Crystal & Space group & Functional & Mn quadrupolar coupling magnitude [MHz] & Maximum manganese nuclear quadrupole resonance (NQR) frequency [MHz] \\
\hline
Tl3BaMn2F9 & P-3m1 & r²SCAN+U & 9.91 & 2.97 \\